Simulation summary

When CsRb2LuTe3 in C2/m, monoclinic is calculated with r2SCAN+rVV10, the field gradient Vzz (Cs) is 1.25 ×10²¹ V/m², the field gradient's asymmetry (Cs) is 0.52, the quadrupole coupling size (Cs) is 0.104 MHz, the highest NQR line (Cs) is 0.022 MHz, the field gradient Vzz (Lu) is 13.6 ×10²¹ V/m² and the field gradient's asymmetry (Lu) is 0.05.

We ran r2SCAN on Ag2Au2In in C2/m and found that its field gradient Vzz (In) is 1.03 ×10²¹ V/m², its field gradient's asymmetry (In) is 0.95, its quadrupole coupling size (In) is 19.3 MHz and its highest NQR line (In) is 2.97 MHz.

We ran r2SCAN on antiperovskite Co3SnC and found that its field gradient Vzz (Co) is 1.04 ×10²¹ V/m², its field gradient's asymmetry (Co) is 0.00, its quadrupole coupling size (Co) is 10.6 MHz, its highest NQR line (Co) is 2.27 MHz, its field gradient Vzz (Sn) is 0.00 ×10²¹ V/m² and its field gradient Vzz (C) is 0.00 ×10²¹ V/m².

When MgRuIn2 in Cmcm is calculated with r2SCAN, the field gradient Vzz (Mg) is -2.03 ×10²¹ V/m², the field gradient's asymmetry (Mg) is 0.94, the quadrupole coupling size (Mg) is 9.75 MHz, the highest NQR line (Mg) is 2.60 MHz, the field gradient Vzz (Ru) is 2.25 ×10²¹ V/m² and the field gradient's asymmetry (Ru) is 0.42.

When Hf2Cu2Al3 in Cmcm, orthorhombic is calculated with r2SCAN, the field gradient Vzz (Cu) is 4.14 ×10²¹ V/m², the field gradient's asymmetry (Cu) is 0.21, the quadrupole coupling size (Cu) is 22.0 MHz and the highest NQR line (Cu) is 11.1 MHz.

We ran r2SCAN+U+rVV10 on Fe2HCl6 in P-1, triclinic and found that its field gradient Vzz (H) is 1.85 ×10²¹ V/m², its field gradient's asymmetry (H) is 0.05, its quadrupole coupling size (H) is 0.128 MHz and its highest NQR line (H) is 0.098 MHz.

We ran r2SCAN on La2Cu2SnGe in P-6m2 and found that its field gradient Vzz (Ge) is -4.20 ×10²¹ V/m², its field gradient's asymmetry (Ge) is 0.00, its quadrupole coupling size (Ge) is 19.9 MHz and its highest NQR line (Ge) is 3.32 MHz.

We ran r2SCAN on Ga3O3N in R-3m, rhombohedral and found that its field gradient Vzz (O) is 5.89 ×10²¹ V/m², its field gradient's asymmetry (O) is 0.34, its quadrupole coupling size (O) is 3.65 MHz, its highest NQR line (O) is 1.07 MHz, its field gradient Vzz (N) is 2.69 ×10²¹ V/m² and its field gradient's asymmetry (N) is 0.00.

When Li4Cd in C2/m, monoclinic is calculated with r2SCAN, the field gradient Vzz (Cd) is 1.86 ×10²¹ V/m² and the field gradient's asymmetry (Cd) is 0.07.

We ran r2SCAN+rVV10 on AgSnSeS in P4mm, tetragonal and found that its field gradient Vzz (S) is 6.73 ×10²¹ V/m², its field gradient's asymmetry (S) is 0.00, its quadrupole coupling size (S) is 11.3 MHz and its highest NQR line (S) is 5.64 MHz.

When CsRbNpS3 in C2/c, monoclinic is calculated with r2SCAN+rVV10, the field gradient Vzz (Cs) is -4.30 ×10²¹ V/m², the field gradient's asymmetry (Cs) is 0.46, the quadrupole coupling size (Cs) is 0.357 MHz, the highest NQR line (Cs) is 0.075 MHz, the field gradient Vzz (Rb) is 3.93 ×10²¹ V/m² and the field gradient's asymmetry (Rb) is 0.58.

When Sr2Cu3GaGe4 in P-4m2, tetragonal is calculated with r2SCAN, the field gradient Vzz (Sr) is 2.78 ×10²¹ V/m², the field gradient's asymmetry (Sr) is 0.67, the quadrupole coupling size (Sr) is 20.5 MHz, the highest NQR line (Sr) is 3.29 MHz, the field gradient Vzz (Ga) is -3.56 ×10²¹ V/m² and the field gradient's asymmetry (Ga) is 0.00.